monoclinic HfO₂(101̄) covered by Fe₂B(101)
functional: r2SCAN+rVV10
remark: this method failed a lab check: work of separation
interfacial work of separation: 1.81 J/m2

SnO₂(110) covered by Ca₄Sb₂O(001)
functional: r2SCAN+rVV10
interfacial work of separation: 1.11 J/m2
smallest cross-interface atomic separation: 2.24 angstrom
interfacial dipole energy: -1.42 eV

P213 CoSi(100) on I4/mmm NbGa3(001)
functional: r2SCAN+rVV10
interfacial work of separation: 2.96 J/m2
smallest cross-interface atomic separation: 2.26 angstrom
CPD: 0.24 eV

Ni₂Si(001) covered by Ti₂AlC(0001)
functional: r2SCAN+rVV10
interfacial work of separation: 4.50 J/m2
smallest cross-interface atomic separation: 2.26 angstrom
CPD: 0.06 eV

P21/c As2Se3(010) on Fm-3m PbSe(110)
functional: r2SCAN+rVV10
interfacial work of separation: 0.38 J/m2
smallest cross-interface atomic separation: 3.41 angstrom
interfacial dipole energy: -0.18 eV

SnSe(100) (Pnma) covered by CaBr₂(110)
functional: r2SCAN+rVV10
interfacial work of separation: 0.188 J/m2
smallest cross-interface atomic separation: 3.52 angstrom
interfacial dipole energy: -0.128 eV

ScPt(110) covered by Ti₃Al(101̄0)
functional: r2SCAN+rVV10
interfacial work of separation: 3.51 J/m2
smallest cross-interface atomic separation: 2.47 angstrom
CPD: -0.14 eV

ScAl₃N₄(010) [wurtzite (11-20)] covered by GeS(001)
functional: r2SCAN+rVV10
interfacial work of separation: 0.762 J/m2
smallest cross-interface atomic separation: 1.93 angstrom
interfacial dipole energy: 0.815 eV